According to GGA-PBEsol, cubic carbon [Fd-3m] has a unit-cell volume of 44.88 Å³, a number of atoms in the cell of 8 and a volume per atom of 5.610 Å³.
According to r²SCAN, Cd4TeS3 [P-43m] has a volume of the conventional unit cell (8 atoms) of 221.2 Å³.
At the r²SCAN level, cubic Ir<sub>2</sub>GaHf [Fm-3m] shows a unit-cell volume of 251.4 Å³ and a number of atoms in the cell of 16.
At the r²SCAN+rVV10 level, hexagonal V<sub>2</sub>LiTe<sub>3</sub> [P6<sub>3</sub>22] shows a volume of the conventional unit cell (12 atoms) of 270.1 Å³.
At the r²SCAN level, tetragonal Sn<sub>3</sub>Mn<sub>5</sub>Zr<sub>2</sub> [P4mm] shows a unit cell volume of 196.7 Å³ and a number of atoms in the cell of 10.
At the SevenNet-0 (machine-learned potential) level, cubic Cu<sub>3</sub>O<sub>4</sub> [Fd-3m] shows a cell volume (56 atoms) of 576.3 Å³.
According to HSE, orthorhombic In<sub>3</sub>NiLa<sub>4</sub> [Pmm2] has a unit cell volume (Z = 1) of 243.1 Å³.
At the r²SCAN level, Cu2WO4 [P-1] shows a unit cell volume (28 atoms) of 350.6 Å³.